- Fe2CoAl4 (I4/mmm, no. 139): DFT-r2SCAN unit cell volume 179.0 Å³, number of formula units Z 2, volume per atom 12.79 Å³
- GaCr(BO3)2 (R-3, no. 148): DFT-HSE06 unit cell volume (hexagonal axes, Z = 3) 258.0 Å³, volume per atom 8.600 Å³
- Al4SiC4 (Pnma, no. 62): DFT-HSE06 unit cell volume (36 atoms) 400.7 Å³, volume per atom 11.13 Å³
- potassium chromite (KCrO2) (Cmcm, no. 63): DFT-HSE06 unit cell volume 191.1 Å³, number of atoms in the cell 16, volume per atom 11.94 Å³